{"compound": "γ-MnP4", "system": "O replacing P (O_P), at (0.2, 0.25, 0.44), Wyckoff 4a", "method": "r²SCAN with HSE06 band edges", "unpaired electrons (charge 0)": 1}